Formula; Symmetry; Functional; Result
NiHf2S4; Fd-3m, #227; r2SCAN; "localised surface plasmon Q factor (−ε1/ε2) for 633 nm light 0.08; solar-weighted absorptance of an optically thick sample 57 %; luminous transmittance T_lum for a 10 nm thin film 56 %; mean ε2 over 800–2500 nm (interband only, no Drude term) 21"
BiSb2; Cm; r2SCAN+rVV10; "localised surface plasmon Q factor (−ε1/ε2) for 633 nm light 0.18; solar-weighted absorptance of an optically thick sample 28 %; luminous transmittance T_lum for a 10 nm thin film 8 %; hyperbolic window width 0.00 eV; mean ε2 over 800–2500 nm (interband only, no Drude term) 69"